First-principles data

rhombohedral Ba$_3$MgPtO$_6$ (R$\bar{3}$c) by DFT-r2SCAN -> percent change of axes for 1 percent of volume (a) 0.34, percent change of axes for 1 percent of volume (c) 0.32
orthorhombic Y$_2$CoIrAl$_4$ (Amm2) by DFT-r2SCAN (remark: metallic, and in good metals electrons carry most of the heat) -> bulk over shear modulus 1.95, longitudinal sound speed 5.26 km/s, transverse sound speed 2.90 km/s, mean sound speed 3.24 km/s, Debye temperature 365 K, minimum lattice thermal conductivity 0.88 W/(m K)
Ba2Mg5Ag4 (Fmmm) by DFT-r2SCAN -> elastic constant (C11) 55.9 GPa, elastic constant (C12) 26.4 GPa, elastic constant (C13) 34.9 GPa, elastic constant (C22) 37.4 GPa, elastic constant (C23) 37.5 GPa, elastic constant (C33) 49.1 GPa
Sr4PbSe5 (I4/m) by r2SCAN+rVV10 shifted to the HSE06 gap -> refractive index at 589 nm (across c) 2.57, refractive index at 589 nm (along c) 2.98
trigonal Cs$_2$KSb$_2$Cl$_9$ (P$\bar{3}$m1) by DFT-HSE06 -> computed band gap 2.9 eV
tetragonal LaFeCoC$_2$ (I$\bar{4}$m2) by DFT-r2SCAN -> mean Bader charge (La) 1.51 e, mean Bader charge (Fe) 0.58 e, mean Bader charge (Co) 0.40 e, mean Bader charge (C) -1.25 e
cubic dysprosium(III) oxide by DFT-r2SCAN -> mean linear thermal expansion (1000 K) 7.8 ppm/K, mean linear thermal expansion (1300 K) 7.9 ppm/K
triclinic C$_8$H$_{10}$N$_2$O$_4$ (P$\bar{1}$) by r2SCAN+rVV10 shifted to the HSE06 gap -> refractive index at long wavelengths 1.71, electronic permittivity 2.93, refractive index at 589 nm 1.74, birefringence at long wavelengths 0.332, birefringence at 589 nm 0.362, Abbe number 31
hexagonal ZnGa$_4$Sn (P6/mmm) by DFT-r2SCAN -> nearest neighbours (Ga–Ga) 2.59 Å, nearest neighbours (Zn–Ga) 2.96 Å, nearest neighbours (Ga–Sn) 3.24 Å
HfIr6Al5 (Immm) by DFT-r2SCAN -> bulk modulus 242 GPa
YPd$_3$(100) (Pm$\bar{3}$m) deposited on Al$_2$O$_3$(100) (C2/m) by r2SCAN+rVV10 (remark: this method failed a lab check: work of separation) -> work of separation 0.97 J/m²
monoclinic Ba$_3$Au$_3$Ga (C2/m) by DFT-r2SCAN -> states at the Fermi level 0.62 per eV per atom
triclinic Au(SeO$_3$)Cl (P$\bar{1}$), vacancy on the O sublattice, Wyckoff position 2i (0.34, 0.65, 0.05) by r2SCAN+rVV10 with HSE06 band edges (remark: further charges may be stable) -> unpaired electrons (charge +2) 0.00, unpaired electrons (charge +1) 1, unpaired electrons (charge 0) 0.00
Ag5SbS4 (Cmc21) by DFT-HSE06 -> electronic permittivity 7.79, refractive index 2.79, birefringence 0.092, reflectance below the gap 0.223, electronic polarisability 35.2 Å³ per formula unit
hexagonal CaCuGe (P$\bar{6}$m2) by DFT-r2SCAN -> absorption of a small sphere in water (400 to 700 nm) 25 μm²/μm³, absorption of a small sphere in water (700 to 1350 nm) 7.6 μm²/μm³
Co3Pd (P-6m2) by EAM (force field) (remark: without LO-TO splitting) -> highest zone-center phonon frequency 301 cm⁻¹
rhombohedral Li$_3$MoO$_3$F$_3$ (R3), P = 3 GPa by HSE06+BSE -> binding energy of the lowest direct exciton 2.881 eV, energy of the lowest bright exciton 4.159 eV, refractive index at 589 nm with excitons 1.816
α-quartz silicon(IV) oxide, S substituting for O by DFT-r2SCAN (remark: S_O(+2) may not be converged; the host may rearrange around S_O(+2)) -> transition level above valence band (+2/+1) -0.95 eV
chalcopyrite CGSe (I$\bar{4}$2d) by RPBE -> bulk modulus 52 GPa [measured: bulk modulus = 71 GPa (chalcopyrite)]
trigonal InGa$_2$Al$_3$Se$_3$S$_3$ (P31m) by MS2 -> computed band gap 1.8 eV
monoclinic CsBiMgTe$_3$ (P2$_1$/m) by DFT-HSE06 -> computed least direct gap 2.24 eV, computed band gap with spin-orbit coupling 1.21 eV, computed least direct gap with spin-orbit coupling 1.35 eV
monoclinic Cu$_2$Al$_2$Se$_3$S (C2), (110) surface plane, top layer Se, then Al and Se, from the bulk band edges by DFT-HSE06 -> surface electron affinity 3.8 eV
tetragonal AuIn$_2$SbTe$_2$ (I$\bar{4}$m2) by PET-OMAD-S (machine-learned potential) -> lowest optical phonon at the zone centre (negative if imaginary) 17.64 cm⁻¹
trigonal SrHgPaCl$_6$ (P$\bar{3}$1c) by r2SCAN+rVV10 -> band centre from the valence band top (filled shells, Cl 3p) -4.11 eV